First-principles data

Formula & Space group & Method & Result \\
\hline
TlBaVF6 & P3m1, #156 & HSE06 & highest V on-site moment magnitude within atom-centered spheres 1.54 μB \\
V3O4F2 & Pc & HSE06 & highest V on-site moment magnitude within atom-centered spheres 1.50 μB \\
Sr2Ca2CuCo3O12 & Pm, #6 & HSE06 & highest Co on-site moment magnitude within atom-centered spheres 2.55 μB; highest Cu on-site moment magnitude within atom-centered spheres 0.92 μB; highest O on-site moment magnitude within atom-centered spheres 0.15 μB \\
RaFeRuO6 & P312, #149 & HSE06 & highest Fe on-site moment magnitude within atom-centered spheres 2.67 μB; highest Ru on-site moment magnitude within atom-centered spheres 1.58 μB; highest O on-site moment magnitude within atom-centered spheres 0.11 μB \\
AgCd3Cl8 & C2/m & HSE06 & highest Ag on-site moment magnitude within atom-centered spheres 0.42 μB; highest Cl on-site moment magnitude within atom-centered spheres 0.14 μB \\
Sr2CaF7 & C2/m, #12 & HSE06 & highest F on-site moment magnitude within atom-centered spheres 0.77 μB \\
KMnPO4·H2O & Pmn21 & HSE06 & highest Mn on-site moment magnitude within atom-centered spheres 4.22 μB \\
TiI2Cl & Amm2, #38 & HSE06 & highest Ti on-site moment magnitude within atom-centered spheres 0.77 μB \\